Calculated properties

* Ga4 In1 Pt3 Sr2 [P-4m2]: r2SCAN optical absorption per unit volume of a small spherical particle in water between 400 and 700 nm 25 μm²/μm³, optical absorption per unit volume of a small spherical particle in water between 700 and 1350 nm 5.4 μm²/μm³
* As1 Ba2 Cu4 Sb3 [P-4m2]: r2SCAN optical absorption per unit volume of a small spherical particle in water between 400 and 700 nm 13 μm²/μm³, optical absorption per unit volume of a small spherical particle in water between 700 and 1350 nm 12 μm²/μm³